First-principles data

r²SCAN+U predicts that AgNiIrF6 in P-31c, No. 163 has a G of 15.9 GPa, a Young's modulus of elasticity of 43.6 GPa, a negative ratio of transverse to axial strain of 0.37, a ρ of 6.15 g cm⁻³, a bulk modulus of 50.7 GPa and a universal anisotropy index A^U of 0.80.

DFT-HSE06 predicts that P-4m2 AlGaAs2(001) [zincblende (100)] on I-42d CdSnP2(100), fit 4 (remark: not checked against measurements) has a VBO (film − the substrate) of 0.11 eV and a CBO (film − the substrate) of 0.67 eV.

r²SCAN+rVV10 predicts that Rb(NH3)2Br in C2/c, No. 15 has a modulus of the nitrogen nuclear quadrupole coupling e²Qq/h of 3.65 MHz, a highest pure quadrupole resonance frequency of nitrogen of 2.79 MHz, a principal EFG component Vzz at the Br site of -3.52 ×10²¹ V/m², a Br quadrupolar asymmetry parameter ηQ of 0.40, a modulus of the bromine nuclear quadrupole coupling e²Qq/h of 26.3 MHz and a highest pure quadrupole resonance frequency of bromine of 13.5 MHz.

DFT-r2SCAN predicts that Ti2Rh4Zn3 in P-3m1, No. 164 has an unscreened plasma frequency of 3.74 eV, a √⟨v_F²⟩ of 4.27 ×10⁵ m/s, an interconnect figure of merit ρλ of 16.1 ×10⁻¹⁶ Ω m², a ħω_p,min of 3.30 eV, a maximum plasma frequency of 4.49 eV and a resistivity × MFP along the best axis of 12.4 ×10⁻¹⁶ Ω m².